DFT results

Task: estimate the r2SCAN+D3(BJ) result for Sb2AsS2 (C2/m).
Answer: cell volume V 488.7 Å³, number of formula units Z 4 and volume per atom 24.44 Å³